r2SCAN with spin–orbit coupling predicts that electrons in K2CuVSe4 (space group Fddd) (remark: The undoped crystal's own electrons and holes change the coefficient by 10 μV/K or more up to 10¹⁹ per cm³ at 900 K, and the second set's often at heavier doping and lower temperature too. Those values hang on the gap, and on giving electrons and holes the same relaxation time. r2SCAN usually makes a gap too narrow) has a Seebeck coefficient (1e+18 cm⁻³ doping, 300 K) of -660 μV K⁻¹, a Seebeck coefficient (1e+19 cm⁻³ doping, 300 K) of -462 μV K⁻¹, a Seebeck coefficient (1e+20 cm⁻³ doping, 300 K) of -266 μV K⁻¹ and a Seebeck coefficient (1e+21 cm⁻³ doping, 300 K) of -88 μV K⁻¹.